Formula	Space group	Case	measured	Method	Remark	Result
CoNbTe2	P3m1	-	-	r2SCAN+rVV10	-	electrons per atom (filled shells, Te 5p) 4.3; band centre from the valence band top (filled shells, Te 5p) -3.29 eV
O₁₂Rb₂Se₄Zn₃	P2₁/c	-	-	vdW-DF2	-	calculated band gap 3.86 eV
Ca₂HfO₆W	P2₁/c	-	-	r2SCAN+U	-	field gradient Vzz (Ca) -2.22 ×10²¹ V/m²; field gradient's asymmetry (Ca) 0.26; quadrupole coupling size (Ca) 2.19 MHz; highest NQR line (Ca) 0.466 MHz; field gradient Vzz (Hf) -13.0 ×10²¹ V/m²; field gradient's asymmetry (Hf) 0.56
double perovskite Ba₂IrO₆Y	-	-	-	r2SCAN meta-GGA	-	bulk over shear modulus 1.97; longitudinal sound speed 5.87 km/s; transverse sound speed 3.23 km/s; mean sound speed 3.60 km/s; Debye temperature 439 K; minimum lattice thermal conductivity 1.1 W/(m K)
niobium dioxide	C2	-	-	r2SCAN meta-GGA	-	mean on site force constant (Nb) 450 N/m; mean on site force constant (O) 201 N/m
CdC₄N₂H₄Cl₂	C2/m	nitrogen monovacancy	-	DD-RSH-CAM	-	transition level above valence band (+1/0) 0.64 eV; transition level below conduction band (+1/0) 5.10 eV; transition level above valence band (0/-1) 3.90 eV; transition level below conduction band (0/-1) 1.83 eV
Pd5Au4Zn	P4/mmm	-	-	r2SCAN meta-GGA	-	electrons per atom (filled shells, Pd 4d) 9.5; band centre from the Fermi level (filled shells, Pd 4d) -2.25 eV; electrons per atom (filled shells, Au 5d) 9.7; band centre from the Fermi level (filled shells, Au 5d) -3.93 eV; electrons per atom (filled shells, Zn 3d) 10; band centre from the Fermi level (filled shells, Zn 3d) -7.18 eV
BaLa₂O₅Pt	P4/mbm	conduction electrons	-	HSE06 with spin–orbit coupling	-	highest power factor over relaxation time (300 K) 6.6 ×10¹⁰ W/(m K² s); highest power factor over relaxation time (600 K) 18 ×10¹⁰ W/(m K² s); highest power factor over relaxation time (900 K) 30 ×10¹⁰ W/(m K² s)
Zn11BeTi24O60	Imm2	-	-	HSE06 hybrid DFT	-	calculated band gap 4.66 eV
Ce2AuP2O	C2/m	-	-	DFT (PBEsol)	-	net magnetic moment 0.24 μB per atom
MoNNa₃O₃	Pmn2₁	-	-	r2SCAN shifted to the HSE06 gap	-	refractive index at long wavelengths 1.79; electronic permittivity 3.19; refractive index at 589 nm 1.83; birefringence at long wavelengths 0.174; birefringence at 589 nm 0.196; Abbe number 27
Al₃Co₂Rh	P4/mmm	-	-	AM05	-	net magnetic moment 0.00 μB per atom
GeNi₂Y	P6₃/mmc	-	-	r2SCAN meta-GGA	-	interband ε2 (0.5 eV) 43; interband ε2 (0.75 eV) 16; interband ε2 (1 eV) 9.3; interband ε2 (1.25 eV) 8.7; interband ε2 (1.5 eV) 11; interband ε2 (2 eV) 11
ordered Mg₀.₂₅Zn₀.₇₅O	P-43m	-	-	r2SCAN meta-GGA	-	lowest optical phonon at the zone centre (negative if imaginary) 134.8 cm⁻¹; mean lattice thermal conductivity at 300 K 34.73 W/(m K); mean lattice thermal conductivity at 300 K with a single isotope of each element 37.70 W/(m K)
HfZrNi	Ima2	-	-	r2SCAN meta-GGA	-	absorption of a small sphere in water (400 to 700 nm) 16 μm²/μm³; absorption of a small sphere in water (700 to 1350 nm) 3.8 μm²/μm³
IrO₁₂Y₆	R-3	-	-	r2SCANh	-	calculated least direct gap 2.01 eV; calculated band gap with spin-orbit coupling 1.82 eV; density 5.98 g/cm³; energy above competing phases -16 meV/atom
ordered Cd₀.₈Zn₀.₂Se	R3m	selenium on the zinc site	-	HSE06 hybrid DFT	-	transition level above valence band (+1/0) 0.29 eV; transition level below conduction band (+1/0) 1.28 eV
AgYZn₁₇	R3m	-	-	r2SCAN meta-GGA	-	unscreened plasma energy of free electrons 3.94 eV; least unscreened plasma energy over polarisations 3.70 eV; lowest plasmon 12.05 eV; plasmonic quality −ε1/ε2 at 633 nm 0.36; sunlight absorbed by an opaque piece 27 %; daylight through a 10 nm film 12 %
As₂Bi₄Se₃	P-3m1	(0001) surface, terminated by Se over Bi	-	r2SCAN+rVV10	-	cleavage energy 19.8 meV/Å²; tensile surface stress averaged over directions 0.2 N/m
Mg₃Ni₂Y₄	P2/m	nickel 2p core state, reference: NiAl, in space group 221	-	r2SCAN meta-GGA	-	binding energy from the Fermi level 852.50 eV; binding energy shift -0.30 eV; initial state part of the shift -0.23 eV; screening part of the shift -0.07 eV
Pt₃Ta	Pm-3m	at the lattice parameters of TaRu₃	-	r2SCAN meta-GGA	-	electron-phonon coupling constant λ 0.868; electrons' mean free path at 300 K 2.091 nm
B₂MnOs₂	P-3m1	double counting: fixed, kelvin: 600	-	r2SCAN+DMFT at 600 K with a fixed double counting, paramagnetic	-	paramagnet's gap by DMFT 0.0 eV; largest instantaneous local moment along one axis by DMFT 3.54 μB
BaCa₂F₆	Immm	-	-	DFT (PBEsol)	-	shear modulus (Hill average) 30.20 GPa; Young's modulus (Hill average) 79.89 GPa; Poisson's ratio (Hill average) 0.323; longitudinal speed of sound in a polycrystal 5.358 km/s; transverse speed of sound in a polycrystal 2.741 km/s
triiron silicide	P4/mmm	-	Fe3Si (Fm-3m): saturation magnetisation 1.24 T	r2SCAN meta-GGA	-	magnetisation 1.81 T; spin polarisation at Fermi level -19 %
S₂Se₂SnSr₂	P2₁/m	-	-	r2SCAN+rVV10 shifted to the HSE06 gap	-	calculated onset above band gap 0.08 eV; onset of direct absorption at 10 per μm 3.42 eV; direct absorption at 589 nm 0.00 per μm; efficiency of an ideal solar cell 0.5 μm thick by direct absorption 12.3 %
BaMg2NiGa	P4/mmm	-	-	r2SCAN meta-GGA	-	electrons per atom (filled shells, Ga 4p) 3.1; band centre from the Fermi level (filled shells, Ga 4p) -2.15 eV
boron-nitrogen-hydrogen glass (64 at.% B, 29 at.% N and 7 at.% H, 3.092 g/cc)	-	-	-	r2SCAN+rVV10	a learned potential made the glass; the glass is under strong stress	electronic dielectric constant 9.74; static dielectric constant 14.8
CePa4O10	I4/mmm	-	-	r2SCAN meta-GGA	-	calculated band gap 0.00 eV
MgO₆TeZn₂	C2/c	-	-	r2SCAN meta-GGA	-	formation energy -1.77 eV per atom
Ho7Co6Sn23	P-3m1	-	-	r2SCAN meta-GGA	-	states at the Fermi level per eV per atom of its element (Ho 5d) 0.25; states at the Fermi level per eV per atom of its element (Co 3d) 0.53; states at the Fermi level per eV per atom of its element (Sn 5s) 0.033; states at the Fermi level per eV per atom of its element (Sn 5p) 0.14
MnTe₅Zn₄	Cm	-	-	r2SCAN+rVV10	-	field gradient Vzz (Mn) -0.70 ×10²¹ V/m²; field gradient's asymmetry (Mn) 0.08; quadrupole coupling size (Mn) 5.57 MHz; highest NQR line (Mn) 1.67 MHz
CaHf₂N₄Ti	Imma	-	-	r2SCAN meta-GGA	-	sizes of spin moments (with spin-orbit coupling, Ti) 0.24 μB